{"formula": "cubic ErNiSb(110) on top of tetragonal BiOF(001)", "xc": "r2SCAN+rVV10", "work of separation [J/m²]": 1.46, "shortest distance across [Å]": 2.10, "interface dipole [eV]": -0.485}
{"formula": "InGeTe3", "sg": "P2_1/m, no. 11", "xc": "r2SCAN+rVV10", "electrons per atom (filled shells, Te 5s)": 1.8, "band centre from the Fermi level (filled shells, Te 5s) [eV]": -10.90, "electrons per atom (filled shells, Te 5p)": 4.2, "band centre from the Fermi level (filled shells, Te 5p) [eV]": -2.46}
{"formula": "TiPtSSe3", "sg": "Pm", "xc": "BEEF-vdW", "lowest optical phonon at the zone centre (negative if imaginary) [cm⁻¹]": 87.16}
{"formula": "La2Li3AlPb4", "sg": "P-4m2, no. 115", "xc": "PBEsol", "density of states within about 0.2 eV of the Fermi level [states/eV per atom]": 0.140}
{"formula": "I41md NbAs(001) on P-3m1 CaZn2As2(0001)", "xc": "r2SCAN+rVV10", "shortest distance across [Å]": 2.57}
{"formula": "SrMg2Pt", "sg": "Cmcm, no. 63", "xc": "r2SCAN", "interband ε2 (0.5 eV)": 66, "interband ε2 (0.75 eV)": 45, "interband ε2 (1 eV)": 27, "interband ε2 (1.25 eV)": 20, "interband ε2 (1.5 eV)": 17, "interband ε2 (2 eV)": 8.8}
{"formula": "Hf2FeIr2CoGa2", "sg": "P-4m2, no. 115", "xc": "r2SCAN", "remark": "doubtful", "elastic constant C44 [GPa]": 103.9, "largest spin moment on one atom [μB]": 1.411}
{"formula": "LaHfSbO6", "sg": "P-1, no. 2", "xc": "r2SCAN+rVV10", "density [g/cm³]": 7.52, "energy above competing phases [meV/atom]": 1, "cohesive energy [eV/atom]": 6.47}